[r2SCAN meta-GGA] La3YO6 [R-3, rhombohedral]: 5d orbital population per La atom (occupied states) = 1.2, occupied La 5d band center relative to the valence band maximum = -1.59 eV, 4f orbital population per La atom (occupied states) = 0.2, occupied La 4f band center relative to the valence band maximum = -0.83 eV, 4d orbital population per Y atom (occupied states) = 1.2, occupied Y 4d band center relative to the valence band maximum = -1.63 eV